First-principles data

* La2Pt4AgSn3 [P-4m2]: r²SCAN unit cell volume 224.0 Å³, number of atoms in the cell 10
* cotunnite-type barium hydride: LAK unit cell volume (12 atoms) 228.8 Å³
* marcasite-type FeP2 [Pnnm]: LDA unit cell volume 72.70 Å³, number of formula units Z 2
* vacancy-ordered double perovskite rubidium hexabromostannate [Fm-3m, #225]: r2SCAN+D3 unit cell volume 1201 Å³, number of formula units Z 4